First-principles data

[r2SCAN, at 300 K with vibrations] Tm6Zn23 in Fm-3m: equilibrium volume at 300 K (r2SCAN + phonons) = 16.84 Å³ per atom
[r2SCAN+rVV10, at 300 K with vibrations] ClF4K2La in P4/mmm: equilibrium volume at 300 K (r2SCAN + phonons) = 19.77 Å³ per atom
[r2SCAN, at 300 K with vibrations] ScZr in Pmmn: equilibrium volume at 300 K (r2SCAN + phonons) = 24.13 Å³ per atom
[r2SCAN, at 300 K with vibrations] Mo2P3 in P-6m2: equilibrium volume at 300 K (r2SCAN + phonons) = 15.68 Å³ per atom
[r2SCAN, at 300 K with vibrations] C4KN3 in R-3c: equilibrium volume at 300 K (r2SCAN + phonons) = 17.58 Å³ per atom